First-principles data

[r2SCAN+rVV10] trigonal Co3S5Ti (P-3m1, #164): conventional cell volume (72 atoms) = 1051 Å³
[PBEsol] BaSr2Nb3O9 (P4/mmm): conventional cell volume (Z = 1) = 197.8 Å³
[r2SCAN] orthorhombic Ge2O8SiZr (Pmmm, #47): conventional cell volume (Z = 1) = 119.4 Å³
[WC] tetragonal As2Cd (I4122, #98): conventional cell volume (Z = 4) = 299.7 Å³